Calculated properties

formula	theory	remark	result
tetragonal AgLaOS(001) on top of hexagonal LaSeF(10-10)	r2SCAN+rVV10	-	work of separation 1.56 J/m2; shortest interatomic distance across the interface 2.63 angstrom; interface dipole barrier 0.323 eV
cubic TiRu(100) on top of body-centered cubic W(100), lattice match 4	r2SCAN+rVV10	-	work of separation 7.47 J/m2; shortest interatomic distance across the interface 2.77 angstrom; Φ(TiRu) − Φ(W) -0.321 eV
body-centered cubic W(111) on top of rhombohedral As(0001)	r2SCAN+rVV10	-	work of separation 2.81 J/m2; shortest interatomic distance across the interface 2.56 angstrom; Φ(W) − Φ(As) -0.12 eV
bct In(110) on top of tetragonal SnO2(100), lattice match 3	r2SCAN+rVV10	this method failed a lab check: work of separation	work of separation 1.02 J/m2
CuAu(101) on B-ended NbB2(0001) (aluminium diboride structure)	r2SCAN+rVV10	-	work of separation 2.71 J/m2; adhesion energy Wad (capped at twice the metal's surface energy) 2.71 J/m2; equilibrium contact angle 22 °; interface distance d_int 2.01 angstrom
hexagonal Zr(10-11) on top of monoclinic Cu6Sn5(110)	r2SCAN+rVV10	-	work of separation 3.07 J/m2; shortest interatomic distance across the interface 2.62 angstrom; Φ(Zr) − Φ(Cu6Sn5) -0.37 eV
R-3c Cr2O3(10-11) on Fm-3m YN(100)	r2SCAN+rVV10	-	work of separation 1.88 J/m2; shortest interatomic distance across the interface 2.00 angstrom; interface dipole barrier 2.09 eV
Fd-3m TiW(100) [bcc (100)] on Fm-3m TaN(100)	r2SCAN+rVV10	-	work of separation 5.45 J/m2; shortest interatomic distance across the interface 2.08 angstrom; Φ(TiW) − Φ(TaN) 0.90 eV
cubic NaCl(100) on top of tetragonal PdS(001)	r2SCAN+rVV10	-	work of separation 0.397 J/m2; shortest interatomic distance across the interface 2.49 angstrom; interface dipole barrier -1.69 eV
cubic FeRh(110) on top of ReO3-type ScF3(110)	r2SCAN+rVV10	this method failed a lab check: work of separation	work of separation 0.78 J/m2
Al(111)/LaOCl(001) (matlockite type) stack	r2SCAN+rVV10	this method failed a lab check: a work of adhesion's change between two substrates	work of separation 0.280 J/m2; adhesion energy Wad (capped at twice the metal's surface energy) 0.277 J/m2; equilibrium contact angle 137 °
F-43m GaP(110) on F-43m AlAs(110)	r2SCAN+rVV10	-	work of separation 2.00 J/m2; shortest interatomic distance across the interface 2.37 angstrom; interface dipole potential step 0.14 eV
ε-Ni3N(0001) on top of hexagonal MoC(10-11)	r2SCAN+rVV10	-	work of separation 4.41 J/m2; shortest interatomic distance across the interface 2.00 angstrom; Φ(Ni3N) − Φ(MoC) 1.47 eV
hexagonal Y5Ge3(0001) on top of D0a Cu3Al(001)	r2SCAN+rVV10	-	work of separation 2.41 J/m2; shortest interatomic distance across the interface 2.39 angstrom; Φ(Y5Ge3) − Φ(Cu3Al) -1.08 eV
L12 ScRh3(100) on top of tetragonal HfH2(101)	r2SCAN+rVV10	-	work of separation 4.34 J/m2; shortest interatomic distance across the interface 1.78 angstrom; Φ(ScRh3) − Φ(HfH2) 1.13 eV
3C-Ag(100) on top of orthorhombic ZnSb(010)	r2SCAN+rVV10	this method failed a lab check: work of separation	work of separation 1.27 J/m2